Simulation summary

In5P2AsSb2 (I-4m2, No. 119) by PET-MAD-S 1.6 (machine-learned potential) → VRH shear modulus G 24.63 GPa, modulus of elasticity (Hill average) 64.08 GPa, stiffness matrix element C11 92.67 GPa, stiffness matrix element C12 25.88 GPa, stiffness matrix element C13 42.67 GPa, stiffness matrix element C33 75.07 GPa
SnSiGe3O9 (C2, No. 5) by HISS (remark: doubtful: the cell is unstable against strain in DFT) → VRH shear modulus G 32.28 GPa, modulus of elasticity (Hill average) 88.72 GPa, ν_VRH 0.374, longitudinal sound speed in the polycrystalline material 5.697 km/s, polycrystalline shear wave velocity 2.553 km/s, elastic-constant Debye temperature TD 372.6 K
CuHg2GaSe4 (I-4, No. 82) by GAM → VRH shear modulus G 18.01 GPa, modulus of elasticity (Hill average) 46.81 GPa, stiffness matrix element C11 54.54 GPa, stiffness matrix element C12 31.61 GPa, stiffness matrix element C13 31.48 GPa, stiffness matrix element C33 52.20 GPa
chalcopyrite cadmium silicon arsenide by r2SCAN → VRH shear modulus G 34.87 GPa, modulus of elasticity (Hill average) 89.50 GPa, stiffness matrix element C11 105.5 GPa, stiffness matrix element C12 49.82 GPa, stiffness matrix element C13 55.26 GPa, stiffness matrix element C33 89.36 GPa
Ca4Ru4B3C (I4mm, No. 107) by PET-MAD-S 1.6 (machine-learned potential) → VRH shear modulus G 36.43 GPa, modulus of elasticity (Hill average) 84.79 GPa, maximum zone-centre vibrational frequency of the computational cell 627.5 1/cm, enthalpy of mixing ΔH_mix from the P4/nmm end members CaRuB and CaRuC -11.16 meV/atom, ν_VRH 0.164
TiSiC2 (P63mc, No. 186) by PET-OMat-S (machine-learned potential) → VRH shear modulus G 79.71 GPa, modulus of elasticity (Hill average) 208.3 GPa, stiffness matrix element C11 327.9 GPa, stiffness matrix element C12 107.3 GPa, stiffness matrix element C13 121.5 GPa, stiffness matrix element C33 264.2 GPa
ZnAl2SnN4 (I-42m, No. 121) by PET-MAD-S 1.6 (machine-learned potential) → VRH shear modulus G 99.93 GPa, modulus of elasticity (Hill average) 252.2 GPa, stiffness matrix element C11 247.3 GPa, stiffness matrix element C12 138.5 GPa, stiffness matrix element C13 139.6 GPa, stiffness matrix element C33 261.1 GPa
PdAuCuZn (Pmmm, No. 47) by SevenNet-l3i5 (machine-learned potential) → VRH shear modulus G 34.11 GPa, modulus of elasticity (Hill average) 94.41 GPa, ν_VRH 0.384, longitudinal sound speed in the polycrystalline material 3.863 km/s, polycrystalline shear wave velocity 1.677 km/s, elastic-constant Debye temperature TD 229.7 K
MnAl2SnO6 (R3, No. 146) by HSE06 → VRH shear modulus G 105.0 GPa, modulus of elasticity (Hill average) 267.6 GPa, stiffness matrix element C11 392.2 GPa, stiffness matrix element C12 164.2 GPa, stiffness matrix element C13 98.40 GPa, stiffness matrix element C33 304.6 GPa
CsZn2I5 (C2, No. 5) by PBEsol → VRH shear modulus G 4.21 GPa, modulus of elasticity (Hill average) 10.74 GPa, ν_VRH 0.277, longitudinal sound speed in the polycrystalline material 1.711 km/s, polycrystalline shear wave velocity 0.951 km/s
CsNaPH (P3m1, No. 156) by PBEsol → VRH shear modulus G 9.68 GPa, modulus of elasticity (Hill average) 24.29 GPa, stiffness matrix element C11 37.73 GPa, stiffness matrix element C12 15.19 GPa, stiffness matrix element C13 8.16 GPa
LiAgZnBr4 (I-4, No. 82) by optB88-vdW → VRH shear modulus G 5.45 GPa, modulus of elasticity (Hill average) 14.94 GPa, stiffness matrix element C11 26.45 GPa, stiffness matrix element C12 20.95 GPa, stiffness matrix element C13 15.97 GPa, stiffness matrix element C33 20.48 GPa